Computed values

crystal	space group	theory	result
La2Mn2GaGe3	I-4m2	r2SCAN	unit cell volume 673.9 Å³; number of atoms in the cell 32
Mn2Rh5AlB2	P4/mbm	r2SCAN	cell volume 248.4 Å³; number of formula units Z 2; volume per atom 12.42 Å³
rhombohedral Li<sub>8</sub>PbO<sub>6</sub> (octalithium plumbate)	R-3, no. 148	SevenNet-0+D3(BJ) (machine-learned potential)	conventional cell volume (hexagonal axes, 45 atoms) 406.0 Å³
tetragonal CsAg<sub>2</sub>NbO<sub>4</sub>	I-42m, no. 121	HSE06	cell volume 292.0 Å³; number of atoms in the cell 16
tetragonal Ca<sub>2</sub>LaBiN	P4/mmm, no. 123	r²SCAN+rVV10	unit cell volume 122.0 Å³; number of atoms in the cell 5
monoclinic La<sub>4</sub>AlIn<sub>3</sub>Se<sub>8</sub>	Cm, no. 8	HSE06	unit cell volume (32 atoms) 835.0 Å³; volume per atom 26.09 Å³
cubic Cs<sub>2</sub>KIrF<sub>6</sub>	Fm-3m, no. 225	BLYP	cell volume (40 atoms) 812.6 Å³
orthorhombic SrZrO<sub>3</sub> (strontium zirconate)	Pnma, no. 62	SevenNet-l3i5 (machine-learned potential)	unit-cell volume 286.7 Å³; number of atoms in the cell 20
hexagonal RbAuTe	P6<sub>3</sub>/mmc, no. 194	r²SCAN+rVV10	volume of the unit cell (Z = 2) 196.7 Å³; volume per atom 32.78 Å³
orthorhombic Zr<sub>6</sub>Fe<sub>2</sub>Ag	Immm, no. 71	r2SCAN	cell volume (Z = 4) 720.0 Å³
trigonal CdAs<sub>2</sub>O<sub>6</sub> (cadmium metaarsenate)	P-31m, no. 162	MACE-MPA-0 (machine-learned potential)	volume of the unit cell (Z = 1) 105.2 Å³
hexagonal Ag<sub>3</sub>Cu<sub>3</sub>Ga<sub>2</sub>	P-6m2, no. 187	MACE-MPA-0 (machine-learned potential)	unit cell volume (8 atoms) 122.0 Å³